Simulation summary

Compound	Space group	Theory	Remark	Result
SeS3	Im-3m	AM05	-	unit cell volume (Z = 2) 142.1 Å³; volume per atom 17.76 Å³
BiGeRuO7	P1	r2SCAN+rVV10	-	volume of the conventional unit cell 1034 Å³; number of atoms in the cell 80; volume per atom 12.92 Å³
MgMoS4	P2/c	DFT (PBEsol)	-	unit cell volume (Z = 2) 237.8 Å³; volume per atom 19.82 Å³
LaCrSe3	Pnma	r2SCAN+rVV10	-	volume of the unit cell 448.0 Å³; number of formula units Z 4
K2BaSnI6	R3	SCAN0	-	unit cell volume (hexagonal axes, Z = 3) 1455 Å³; volume per atom 48.49 Å³
RuIn3	P42/mnm	r2SCAN+rVV10	-	cell volume (Z = 4) 355.0 Å³
HfPdGeSi	Pmn21	PET-MAD-S 1.6 (machine-learned potential)	-	volume of the unit cell (Z = 2) 138.6 Å³
YMn2B2	I4/mmm	DFT (r2SCAN)	-	unit-cell volume (10 atoms) 124.5 Å³
RhNi2Ag3	P4/mmm	HISS	doubtful	cell volume 93.12 Å³; number of atoms in the cell 6
GaAl2N2Sb	I-4m2	DFT (r2SCAN)	-	unit cell volume 191.0 Å³; number of atoms in the cell 12; volume per atom 15.92 Å³
Ni3In2Ge	P6/mmm	SevenNet-0 (machine-learned potential)	-	unit cell volume 98.93 Å³; number of atoms in the cell 6
LaZnSi	I-4m2	vdW-DF2	-	cell volume V (12 atoms) 290.6 Å³
Pr2BiN	P4/nmm	r2SCAN+rVV10	-	cell volume V 212.8 Å³; number of formula units Z 2; volume per atom 26.60 Å³
BiCu2Te3	Cc	r2SCAN+rVV10	-	cell volume (24 atoms) 694.1 Å³
YNiAl	P-62m	PBE0	-	unit cell volume 162.9 Å³; number of atoms in the cell 9; volume per atom 18.10 Å³
TaZrCN	P3m1	DFT (PBEsol)	-	unit cell volume 46.82 Å³; number of formula units Z 1
Fr2NaUCl6	Fm-3m	r2SCAN+U	-	volume of the unit cell 1342 Å³; number of atoms in the cell 40; volume per atom 33.54 Å³
Heusler Co2MnSi	Fm-3m	OFR2	-	unit cell volume 172.3 Å³; number of atoms in the cell 16
La2NiPtO6	P21/c	DFT (PBEsol)	-	unit cell volume (20 atoms) 243.6 Å³
LiCuInS3	Imm2	DFT (PBE)	-	unit cell volume (12 atoms) 231.1 Å³
Ag4MnSb2S6	P21/c	DFT (r2SCAN)	-	unit cell volume (26 atoms) 564.7 Å³
Mn3SnC	Pm-3m	SevenNet-l3i5 (machine-learned potential)	-	unit cell volume (5 atoms) 58.88 Å³
zinc-blende CdO	-	DFT (PBE)	-	unit cell volume 136.4 Å³; number of atoms in the cell 8
Rh3Pb2S2	R-3m	SevenNet-0 (machine-learned potential)	-	conventional cell volume (hexagonal axes, Z = 3) 412.8 Å³
Ni4GeSi3	R3	PET-OMat-S (machine-learned potential)	-	volume of the unit cell (hexagonal axes) 284.9 Å³; number of formula units Z 3
CdSnO3	C2/m	DFT (PBE)	-	cell volume V (Z = 4) 289.2 Å³
ordered Ba0.5Sr0.5RhO3	P3m1	SevenNet-l3i5 (machine-learned potential)	-	volume of the unit cell 148.4 Å³; number of atoms in the cell 10
Pa3O6Cl	R-3m	DFT (PBE)	-	unit cell volume (hexagonal axes) 458.4 Å³; number of atoms in the cell 30
alpha-cristobalite GeO2	P41212	WC	-	unit cell volume 179.4 Å³; number of atoms in the cell 12
YSc2In2N5	C2/m	PET-OMAD-S (machine-learned potential)	-	volume of the conventional unit cell (Z = 2) 246.6 Å³
LiIn3O2	R-3m	SevenNet-l3i5 (machine-learned potential)	doubtful: it relaxed to a cell whose proportions differ from the given one's by over 8%	conventional cell volume (hexagonal axes) 377.8 Å³; number of atoms in the cell 18; volume per atom 20.99 Å³
La2CeO5	Pnma	DFT (r2SCAN)	-	unit cell volume (Z = 4) 464.6 Å³